Computed values

the study of a defect (r²SCAN, along one configuration coordinate) run on Li2TaNbO6 (R3), Zr_Ta finished: full width at half maximum of the defect emission at 300 K = 0.73 eV, defect electron-phonon coupling strength (Huang-Rhys S) = 23.7
the study of a defect (r²SCAN+rVV10, along one configuration coordinate) run on Mg4TeSe2S (P-4m2), Sb_Te finished: full width at half maximum of the defect emission at 300 K = 0.39 eV, defect electron-phonon coupling strength (Huang-Rhys S) = 14.0
the study of a defect (r²SCAN+rVV10, along one configuration coordinate) run on AgMg2InTe4 (I-42m), Co on In's site finished: full width at half maximum of the defect emission at 300 K = 0.19 eV
the study of a defect (r²SCAN, along one configuration coordinate) run on Li5TaO5 (C2/m), Nb on Ta's site finished: full width at half maximum of the defect emission at 300 K = 0.80 eV, defect electron-phonon coupling strength (Huang-Rhys S) = 24.6
the study of a defect (r²SCAN, along one configuration coordinate) run on LiNb3O8 (P21/c), N_O finished: full width at half maximum of the defect emission at 300 K = 0.70 eV, defect electron-phonon coupling strength (Huang-Rhys S) = 17.1
the study of a defect (r²SCAN+rVV10, along one configuration coordinate) run on SnPOF7 (Pbca), V on Sn's site finished: full width at half maximum of the defect emission at 300 K = 0.73 eV, defect electron-phonon coupling strength (Huang-Rhys S) = 13.2
the study of a defect (r²SCAN, along one configuration coordinate) run on Be2SnSiAs4 (I-4), Pd_Si finished: full width at half maximum of the defect emission at 300 K = 0.20 eV, defect electron-phonon coupling strength (Huang-Rhys S) = 2.6